[r2SCAN] La2HgS4 (space group C2/m): r2SCAN-calculated gap in the absence of spin-orbit effects = 2.48 eV
[r2SCAN] C30H28F4N12O6 (space group P-1): r2SCAN-calculated gap in the absence of spin-orbit effects = 3.02 eV
[r2SCAN] C6H5NS4 (space group P2_1/c): r2SCAN-calculated gap in the absence of spin-orbit effects = 2.34 eV
[r2SCAN] tetragonal TlS (space group I4/mcm): r2SCAN-calculated gap in the absence of spin-orbit effects = 0.62 eV [measured: band gap 0.9 eV]
[r2SCAN] Sr2BiTaO6 (space group C2/m): r2SCAN-calculated gap in the absence of spin-orbit effects = 2.71 eV
[r2SCAN] Ca(ClO2)2 (space group Ccce): r2SCAN-calculated gap in the absence of spin-orbit effects = 2.88 eV
[r2SCAN] Rb4CaF6 (space group R-3c): r2SCAN-calculated gap in the absence of spin-orbit effects = 6.72 eV
[r2SCAN] Rb2Al2Si3O10 (space group Fdd2): r2SCAN-calculated gap in the absence of spin-orbit effects = 5.46 eV
[r2SCAN] Li2PbCeSe4 (space group P2/m): r2SCAN-calculated gap in the absence of spin-orbit effects = 0.27 eV
[r2SCAN] C7H9NOS (space group P2_1/c): r2SCAN-calculated gap in the absence of spin-orbit effects = 3.77 eV
[r2SCAN] Y2ZnNiO6 (space group R-3): r2SCAN-calculated gap in the absence of spin-orbit effects = 1.61 eV
[r2SCAN] Na3Li3HgBr8 (space group R-3m): r2SCAN-calculated gap in the absence of spin-orbit effects = 2.31 eV